MACE-MPA-0 (machine-learned potential) predicts that Ir₂Ni₂Pt₃ in No. 160 has a cell volume V (hexagonal axes) of 296.9 Å³ and a number of atoms in the cell of 21.
r2SCAN predicts that BaHfO₈P₂ in No. 12 has a cell volume V (24 atoms) of 355.3 Å³.
PBEsol predicts that AuCsMgTe₂ in No. 67 has a cell volume V of 687.8 Å³ and a number of atoms in the cell of 20.
r2SCAN gives AgScSeTe in No. 166 a cell volume V (hexagonal axes, 24 atoms) of 596.5 Å³ and a volume per atom of 24.85 Å³.
r2SCAN predicts that Al₇Mg₃Pd₄ in No. 12 has a cell volume V of 474.9 Å³, a number of atoms in the cell of 28 and a volume per atom of 16.96 Å³.
r2SCAN predicts that AlGa₄Ir₄Nb₄ in No. 215 has a cell volume V of 222.4 Å³ and a number of formula units Z of 1.
EAM (force field) gives WMo in Amm2 a cell volume V of 190.0 Å³ and a number of formula units Z of 6.
SevenNet-l3i5 (machine-learned potential) predicts that CrMoO₉Te in No. 38 has a cell volume V (Z = 2) of 331.7 Å³ and a volume per atom of 13.82 Å³.
r2SCAN+rVV10 predicts that C₁₄H₁₈Cl₄ in No. 14 has a cell volume V of 722.9 Å³, a number of formula units Z of 2 and a volume per atom of 10.04 Å³.
PBEsol+SOC gives Ag in No. 229 a cell volume V (2 atoms) of 33.50 Å³.
PET-OMAD-S (machine-learned potential) gives SnSi7 in Cm a cell volume V of 344.9 Å³ and a number of atoms in the cell of 16.
r2SCANh gives P₄Se₁₁TeTi₂ in No. 1 a cell volume V of 545.6 Å³ and a number of formula units Z of 1.